First-principles data

## BaMg<sub>2</sub>PtAu [I4mm], (100) surface plane, 6.6 Å slab
HSE06 hybrid DFT results
theoretical band gap: 0.00 eV

## RbFe(HPO3)2 [P63mc]
HSE06 hybrid DFT results
theoretical band gap: 3.74 eV

## CdPbAsP [I2<sub>1</sub>2<sub>1</sub>2<sub>1</sub>], (1,1) superlattice
M06-SX results
theoretical band gap: 0.00 eV

## GaAlAs<sub>2</sub> [P3m1]
DD-RSH-CAM results
theoretical band gap: 1.61 eV

## In<sub>7</sub>Ga<sub>16</sub>ReN<sub>24</sub> [Pm]
HSE06 hybrid DFT results
theoretical band gap: 0.00 eV

## FeCoPd<sub>4</sub> [P4/mmm], (110) surface plane, 7.6 Å slab
GAM results
theoretical band gap: 0.00 eV

## Zr<sub>2</sub>TaSnSe<sub>8</sub> [Pm], freestanding sheet, 1 ML
MGGAC results
theoretical band gap: 0.00 eV

## Au<sub>3</sub>Ag [Pmm2], under 4.5 GPa pressure
r2SCAN meta-GGA results
theoretical band gap: 0.00 eV

## SmH<sub>2</sub>I [R-3m]
HSE06 hybrid DFT results
remark: 4f levels left out
theoretical band gap: 2.32 eV

## Pb5S2Br6 [C2/m]
HSE06 hybrid DFT results
theoretical band gap: 2.43 eV

## GaAsHBr [P3m1]
HSE06 hybrid DFT results
theoretical band gap: 1.98 eV

## Mg<sub>2</sub>AuInS<sub>4</sub> [I-42m]
r2SCAN meta-GGA results
theoretical band gap: 1.57 eV

## VTl<sub>2</sub>F<sub>4</sub> [I4/mmm], biaxially strained by -3% in the (110) plane
GGA-PBEsol results
theoretical band gap: 0.00 eV

## Am<sub>3</sub>SbO<sub>3</sub> [C2/m]
HSE06 hybrid DFT results
theoretical band gap: 0.00 eV

## Rb<sub>2</sub>Ra<sub>2</sub>O<sub>3</sub> [C2/m]
HSE06 hybrid DFT results
theoretical band gap: 1.67 eV

## CrGeF<sub>6</sub> [P-1], lattice fixed to that of CuGeF<sub>6</sub>
GGA-PBEsol results
theoretical band gap: 0.31 eV